Computed values

Calculations on ZrMnIr in Imma with r2SCAN meta-GGA yield a mass density of 11.49 g/cm^3, a decomposition energy (negative if stable) of -38 meV atom⁻¹, an E$_{coh}$ per atom of 6.05 eV per atom and a D(E$_F$) of 0.63 per eV per atom. With r2SCAN+rVV10, we obtain for Ge$_{36}$Sb$_{34}$Te$_{30}$ glass (remark: a learned potential made the glass) a ρ of 5.75 g/cm^3. Calculations on TaRu$_5$ in P$\bar{6}$2m with DFT-LDA yield a mass density of 13.82 g/cm^3, a decomposition energy (negative if stable) of 51 meV atom⁻¹ and a D(E$_F$) of 1.06 per eV per atom. Calculations on Si$_{0.49}$La$_{0.46}$Y$_{0.05}$O$_{1.122}$N$_{0.415}$ glass with a learned potential yield a ρ of 4.780 g/cm^3, an atomic number density of 68.980 atoms/nm³ and an average cation coordination of 5.594.